CoPt3Si8 (Cmmm) was studied in MACE-MPA-0 (machine-learned potential), where its unit cell volume (Z = 2) equals 372.9 Å³.

CoPdSi2 (P2_1/m) was studied in LDA, where its unit cell volume (8 atoms) equals 101.4 Å³ and its volume per atom equals 12.68 Å³.

InGa5TlSb7 (R3m) was studied in GAM, where its unit cell volume (hexagonal axes, Z = 3) equals 1427 Å³.

Within r²SCAN, GeMg3O5 (Cmcm) is found to have a unit cell volume of 346.0 Å³, a number of formula units Z of 4 and a volume per atom of 9.610 Å³.

Within r²SCAN, PbPr3Pt8 (R3m) is found to have a unit cell volume (hexagonal axes) of 706.7 Å³ and a number of formula units Z of 3.

Within rev-vdW-DF2, Bi4GeS7 (Cm) is found to have a unit cell volume of 597.3 Å³ and a number of formula units Z of 2.

Within PBEsol, CaMgHfZrN4 (P2/m) is found to have a unit cell volume of 97.20 Å³, a number of formula units Z of 1 and a volume per atom of 12.15 Å³.

Mo6Co7 (R-3m) was studied in HSE06, where its unit cell volume (hexagonal axes, 39 atoms) equals 511.9 Å³.

Within PBE, CsBe2BO3F2 (R32) is found to have a unit cell volume (hexagonal axes, Z = 3) of 382.6 Å³ and a volume per atom of 14.17 Å³.

Zn2SnSe2S2 (P2) was studied in PBEsol, where its unit cell volume equals 162.5 Å³ and its number of formula units Z equals 1.

Within r²SCAN, CrKLiSe3 (P2_1/m) is found to have a unit cell volume of 278.8 Å³ and a number of atoms in the cell of 12.

WAs2 (P6422) was studied in PET-OMat-S (machine-learned potential), where its unit cell volume equals 148.6 Å³, its number of formula units Z equals 3 and its volume per atom equals 16.51 Å³.

Ag2Cl6CuRh (P1) was studied in r2SCAN+rVV10, where its unit cell volume (10 atoms) equals 208.9 Å³.

Within rigid-ion Morse (force field), GeO8SiZn4 (I-4) is found to have a unit cell volume of 327.7 Å³ and a number of formula units Z of 2.

Within r2SCAN+rVV10, AgNb4P2RbS20 (P1) is found to have a unit cell volume (28 atoms) of 637.6 Å³.

BiBrCdSe2 (C2/m) was studied in r2SCAN+rVV10, where its unit cell volume equals 544.6 Å³, its number of formula units Z equals 4 and its volume per atom equals 27.23 Å³.

KMoNbO6 (P3) was studied in r²SCAN, where its unit cell volume equals 140.3 Å³ and its number of formula units Z equals 1.

DyPbPd (P-62m) was studied in r²SCAN, where its unit cell volume equals 202.0 Å³ and its number of formula units Z equals 3.

Within r2SCAN+D4, AsRb3S11Ta2 (Cc) is found to have a unit cell volume of 1791 Å³ and a number of atoms in the cell of 68.

AgBr2K (P-3m1) was studied in r²SCAN, where its unit cell volume (Z = 1) equals 117.3 Å³.

B2 KCl (Pm-3m) was studied in PBE, where its unit cell volume (Z = 1) equals 55.65 Å³.

Within PBE, HInO2 (Pmn2_1) is found to have a unit cell volume of 83.24 Å³, a number of atoms in the cell of 8 and a volume per atom of 10.41 Å³.

Within r2SCAN+rVV10, I7Li7Sn3Te3 (P4/mmm) is found to have a unit cell volume of 579.4 Å³ and a number of formula units Z of 1.

Within r²SCAN, AgFeSe2 (Ibam) is found to have a unit cell volume (Z = 4) of 376.6 Å³.

Ge2N4Si (I-42d) was studied in vdW-DF-cx, where its unit cell volume equals 306.8 Å³ and its number of formula units Z equals 4.

L12-ordered IrMn3 was studied in r2SCAN+D4, where its unit cell volume equals 55.04 Å³ and its number of atoms in the cell equals 4.

SrMg14FeO16 (Pmmm) was studied in r2SCAN+U, where its unit cell volume equals 320.0 Å³ and its number of formula units Z equals 1.

Within r²SCAN, Al3Ga2I9Se (P1) is found to have a unit cell volume of 1328 Å³ and a number of formula units Z of 2.

In3Rh (Pm-3m) was studied in PBE, where its unit cell volume (Z = 1) equals 83.47 Å³.

Within PET-OMAD-S (machine-learned potential), beta-NaS is found to have a unit cell volume of 173.6 Å³ and a number of atoms in the cell of 8.

Within LDA, CsNaS (P4_2/mmc) is found to have a unit cell volume (Z = 2) of 203.4 Å³.

Within r2SCAN+rVV10, CdO5Se2 (C2/c) is found to have a unit cell volume of 468.8 Å³ and a number of atoms in the cell of 32.